Simulation summary

formula, space group, theory, result
Sr3Cu4As4, #164, DFT-r2SCAN, volume of the conventional unit cell (11 atoms) 237.2 Å³
B1 titanium(IV) carbide, -, CHGNet 0.3.0 (machine-learned potential), volume of the conventional unit cell 81.38 Å³; number of formula units Z 4
monazite-type europium orthophosphate, -, LAK, volume of the conventional unit cell (24 atoms) 291.4 Å³
σ-Ta2Al, P42/mnm, r²SCAN+rVV10, volume of the conventional unit cell 505.2 Å³; number of atoms in the cell 30
ScInPbCl6, #149, DFT-PBEsol, volume of the conventional unit cell 275.9 Å³; number of formula units Z 1
CuBe2AlSe4, #7, DFT-r2SCAN, volume of the conventional unit cell 308.8 Å³; number of formula units Z 2
Ti3C2N, P-3m1, DFT-r2SCAN, volume of the conventional unit cell 59.47 Å³; number of atoms in the cell 6
HfZrTiSe6, #8, HSE06+D3, volume of the conventional unit cell 443.1 Å³; number of formula units Z 2; volume per atom 24.61 Å³
V3B4, Immm, SevenNet-l3i5 (machine-learned potential), volume of the conventional unit cell 119.9 Å³; number of formula units Z 2
Ti6MnCu4Cd2, #139, DFT-r2SCAN, volume of the conventional unit cell (Z = 2) 393.4 Å³
Ag2TeI4, #136, DFT-r2SCAN, volume of the conventional unit cell 599.2 Å³; number of atoms in the cell 14
ZnSnGePAs, #1, PET-MAD-S 1.6 (machine-learned potential), volume of the conventional unit cell (5 atoms) 109.7 Å³
W3TiC2Ge2, #156, PET-MAD-S 1.6 (machine-learned potential), volume of the conventional unit cell (Z = 1) 105.0 Å³
LiCa2Si2, #127, DFT-r2SCAN, volume of the conventional unit cell 236.8 Å³; number of formula units Z 2
SbCu, #194, MS2, volume of the conventional unit cell (Z = 2) 74.64 Å³; volume per atom 18.66 Å³
NpFe, #227, DFT-r2SCAN, volume of the conventional unit cell 250.9 Å³; number of atoms in the cell 16; volume per atom 15.68 Å³
PbAl2HfO6, #155, MACE-MPA-0+D3(BJ) (machine-learned potential), "volume of the conventional unit cell (hexagonal axes, 30 atoms) 319.2 Å³"
Sr2Au3Cd5, #36, r²SCAN+rVV10, volume of the conventional unit cell (40 atoms) 946.0 Å³; volume per atom 23.65 Å³
Rb5AuBr4, I4/mmm, r²SCAN+rVV10, volume of the conventional unit cell 802.8 Å³; number of atoms in the cell 20
rutile tin(IV) oxide, -, MS-PBEl, volume of the conventional unit cell 74.26 Å³; number of atoms in the cell 6
TiGeSi, F222, r²SCAN+rVV10, volume of the conventional unit cell 354.8 Å³; number of formula units Z 8; volume per atom 14.79 Å³
HfRe2, #227, DFT-r2SCAN, volume of the conventional unit cell 410.6 Å³; number of formula units Z 8
YAl3C3, #194, r²SCAN+D3, volume of the conventional unit cell (Z = 2) 173.2 Å³
Ca5Se4Te, #87, PET-OMAD-S+D3(BJ) (machine-learned potential), volume of the conventional unit cell 504.9 Å³; number of atoms in the cell 20; volume per atom 25.25 Å³
CuV3O8, #8, DFT-r2SCAN, volume of the conventional unit cell (Z = 2) 295.9 Å³
Mo3GaC2, #194, DFT-r2SCAN, volume of the conventional unit cell (Z = 4) 289.9 Å³
TaRh3, #194, DFT-PBEsol, volume of the conventional unit cell 113.8 Å³; number of atoms in the cell 8; volume per atom 14.23 Å³
CaMgZn4As4, #10, PBEsol+D3(BJ), volume of the conventional unit cell 189.4 Å³; number of atoms in the cell 10; volume per atom 18.94 Å³
dibarium germanate, #62, DFT-PBEsol, volume of the conventional unit cell (Z = 4) 464.3 Å³; volume per atom 16.58 Å³
Fe6In2B, P-62m, DFT (LDA), volume of the conventional unit cell 110.8 Å³; number of atoms in the cell 9; volume per atom 12.31 Å³
Mg2CdO3, #9, DFT-PBEsol, volume of the conventional unit cell 315.5 Å³; number of atoms in the cell 24; volume per atom 13.15 Å³
Sn3Sb4, #166, r²SCAN+rVV10, "volume of the conventional unit cell (hexagonal axes, 42 atoms) 1227 Å³"